HSE06, as a correction to r2SCAN+rVV10 predicts that the (100) surface of Hg4BeSe5 [I-4] has a surface HSE06 ionization potential of 5.58 eV and a surface electron affinity (EA) from the HSE06 hybrid functional of 4.96 eV.
HSE06, as a correction to r2SCAN+rVV10 gives the (0001) surface of MgMoO4 [R-3] a surface HSE06 ionization potential of 10.02 eV and a surface hybrid-functional (HSE06) electron affinity at the most stable facet of 4.75 eV.
HSE06, as a correction to r2SCAN+rVV10 gives the (100) CuAu-I-type GaSb₀.₅As₀.₅ surface (remark: about 0.5 eV less on a face of like energy) a surface HSE06 ionization potential of 4.88 eV and a surface hybrid-functional (HSE06) electron affinity at the most stable facet of 4.10 eV.